First-principles data

HSE predicts that As_Te (site 2 of 2) in triclinic Ge7S3Se2Te2 (P1, No. 1) (1/4 substitution) (remark: doubtful: it relaxed to a cell whose proportions differ from the given one's by over 8%) has a ΔE_sub of 0.49 eV.
MACE-MPA-0 (machine-learned potential) gives In_Si (4-fold site) in orthorhombic AlPt4La2Si3 (C222, No. 21) (1/9 substitution) a ΔE_sub of 0.77 eV.
r²SCAN predicts that Sb_Ge (site 4 of 4) in tetragonal Sn5Ge7 (P-4m2, No. 115) (1/14 substitution) has a ΔE_sub of 0.50 eV.
rVV10 predicts that S substituting for Cl (site 2 of 4) in GaAlCl4 (P21/c) (1 in 16) has a ΔE_sub of 2.32 eV.